First-principles data

| compound | symmetry | functional | remark | total magnetic moment per formula unit [μB] |
|---|---|---|---|---|
| SrBi2Ta2O9 | I4/mmm | HSE06 hybrid DFT | - | 0.00 |
| CsMg4Ga5Te12 | P1 | r2SCAN meta-GGA | - | 0.00 |
| Ni4SiGeO8 | No. 216 | DFT-LDA | another spin order may be lower | 8.00 |
| MnNiCu2 intermetallic | No. 139 | DFT-LDA | - | 4.03 |
| Ca2Rh3Sb (calcium rhodium antimonide) | No. 166 | DFT (PBEsol) | - | 0.00 |
| RhBiSb | P21/c | r2SCAN meta-GGA | - | 0.00 |
| CeTm2Co intermetallic | No. 62 | r2SCAN meta-GGA | 4f moments left out | 1.1 |
| IrNi3Cu4 intermetallic | No. 35 | BEEF-vdW | another spin order may be lower | 1.43 |
| RbSn2As2 | P-3m1 | r2SCAN+rVV10 | - | 0.00 |
| PbO (lead oxide) | No. 132 | r2SCAN+rVV10 | - | 0.00 |
| Dy2Tm3S6 (dysprosium thulium sulfide) | No. 12 | r2SCAN meta-GGA | 4f moments left out | 0.00 |
| K3TaSe6 (potassium tantalum selenide) | No. 1 | DFT (PBEsol) | - | 0.00 |
| Th7C5 | Immm | r2SCAN meta-GGA | - | 0.00 |
| MnHfSb2 | P-3m1 | HSE06 hybrid DFT | - | 4.60 |
| BaNi2Pb2O7 (barium nickel lead oxide) | No. 139 | AM05 | not the ground state | 3.32 |
| VMoSSe3 | No. 156 | r2SCAN+D3(BJ) | another spin order may be lower | 0.99 |
| CsFeInF6 (cesium iron indium fluoride) | No. 74 | PBE+U | - | 0.00 |
| WB2O6 | No. 5 | r2SCAN meta-GGA | - | 0.00 |
| La6VN (lanthanum vanadium nitride) | No. 107 | r2SCAN meta-GGA | - | 0.00 |
| RbSn30MoSe32 (rubidium tin molybdenum selenide) | No. 1 | r2SCAN+rVV10 | the magnetic order is undecided | 3.00 |
| inverse Heusler Fe2CoGe | - | r2SCAN meta-GGA | - | 5.9 |
| SrZr2O5 (strontium zirconium oxide) | No. 173 | r2SCAN meta-GGA | - | 0.00 |
| KBa2SnBiH2(CN2) | No. 156 | r2SCAN+rVV10 | - | 0.00 |
| Y2CoPt intermetallic | No. 123 | r2SCAN meta-GGA | another spin order may be lower | 0.71 |